Simulation summary

DFT-r2SCAN run on CALYO (I4mm) (remark: signs depend on the cell's orientation) finished: optical-phonon contribution to the Pockels tensor element r33 = -2.11 pm/V, optical-phonon contribution to the Pockels tensor element r13 = 0.30 pm/V, optical-phonon contribution to the Pockels tensor element r51 = -0.78 pm/V